Calculated properties

Within PBEsol+DMFT, AlB2-type TiB2 (P6/mmm) is found to have a Sommerfeld coefficient of 1.020 mJ/(mol K²). Measurements on it find a Sommerfeld coefficient of 1.401 mJ/(mol K²).
MgRh2Zn3(010) (No. 11) (4.0 Å thick) was studied in PBEsol+DMFT, where its Sommerfeld coefficient equals 6.858 mJ/(mol K²).
Pt3MoSe2Te6 (No. 156) was studied in PBEsol+DMFT, where its Sommerfeld coefficient equals 11.12 mJ/(mol K²).
CaLaCo4P4(101) (No. 123) (10.6 Å thick) was studied in PBEsol+DMFT, where its Sommerfeld coefficient equals 29.12 mJ/(mol K²).
Within PBEsol+DMFT, Nb4In3 (No. 139) is found to have a Sommerfeld coefficient of 11.781 mJ/(mol K²).
Within PBEsol+DMFT, CoPdAs (No. 216) is found to have a Sommerfeld coefficient of 9.573 mJ/(mol K²).
Within PBEsol+DMFT, the (001) surface of Ti8C2N (C2/m) (4.5 Å film) is found to have a Sommerfeld coefficient of 51.31 mJ/(mol K²).
VMoN (No. 74) was studied in PBEsol+DMFT, where its Sommerfeld coefficient equals 4.395 mJ/(mol K²).